We ran r2SCAN meta-GGA on Cd8Mn7Hf6 [P-1, No. 2] and found that its mean atomic volume is 18.8 Å^3/atom.

When Mn3Co2O8 [Pmn21, No. 31] is calculated with r2SCAN, with HSE06's ε∞, the static ε_r is 14.1.

When YMoGe [Pnma] is calculated with r2SCAN meta-GGA, the wavelength of the reflectance dip is 420 nm and the reflectance at the dip is 44 %.

When ScCu3S3 [R-3, No. 148] is calculated with r2SCAN + spin-orbit coupling (remark: The undoped crystal's own electrons and holes change the coefficient by 10 μV/K or more up to 10¹⁸ per cm³ at 900 K, and the second set's often at heavier doping and lower temperature too. Those values hang on the gap, and on giving electrons and holes the same relaxation time. r2SCAN usually makes a gap too narrow. HSE06 gives these bands a gap of 1.95 eV), the σ_aa/τ at zero doping and T = 600 K is 0.00013 ×10¹⁸ per Ω m s, the σ_aa/τ at zero doping and T = 900 K is 0.011 ×10¹⁸ per Ω m s, the c-axis electrical conductivity per relaxation time σ/τ of the undoped material at 600 K is 0.00012 ×10¹⁸ per Ω m s and the c-axis electrical conductivity per relaxation time σ/τ of the undoped material at 900 K is 0.010 ×10¹⁸ per Ω m s.

We ran r2SCAN meta-GGA on the arsenic-hafnium pair (As_{Si}–Hf_{Si}) in alpha-quartz silica [P3221, No. 154] (remark: As_Si–Hf_Si(-1) has rearranged away from the named sites; the host may rearrange around As_Si–Hf_Si(-1)) and found that its binding energy (As_{Si} (q = -1) + Hf_{Si} (q = 0) -> (As_{Si}–Hf_{Si}) (q = -1), positive if bound) is 1.14 eV.

We ran r2SCAN meta-GGA on Zr3CN2 [Immm] and found that its bulk modulus K is 251 GPa.

When aragonite calcium carbonate is calculated with HSE06 hybrid DFT, the computed minimum direct energy gap is 6.23 eV.

When BaSrAl4S8 [C222] is calculated with PBEsol+D3(BJ) (remark: doubtful: it includes the strain energy of another functional's geometry), the formation energy is -1.57 eV/atom.

We ran r2SCAN meta-GGA on Ba2MnCrP4O14 [P1] and found that its mean atomic volume is 13.2 Å^3/atom.

We ran HSE06 + spin-orbit coupling on electron carriers in cesium tetradecahydrononaborate [P-1, No. 2] and found that its largest ratio of power factor to scattering time at 300 K is 7.5 ×10¹⁰ W/(m K² s), its largest ratio of power factor to scattering time at 600 K is 11 ×10¹⁰ W/(m K² s) and its largest ratio of power factor to scattering time at 900 K is 11 ×10¹⁰ W/(m K² s).

When a (100) slab of In5Ag4 [C2/m, No. 12] (5.0 Å thin film) is calculated with HSE06 hybrid DFT, the density of electronic states g(E) within roughly 0.2 eV on either side of the Fermi level is 0.397 states/eV per atom.

When Al3Pt2V [P-3m1, No. 164] is calculated with r2SCAN meta-GGA (remark: the magnetic order is undecided), the net spin moment is 0.01 μ_B/atom.